Q: What does HSE06 hybrid DFT give for intermetallic Ru2In3Pb (space group Pmmm, no. 47) (remark: doubtful: it includes the strain energy of another functional's geometry)?
A: The energy relative to the ordered Fmmm structure is 4.002 meV/atom.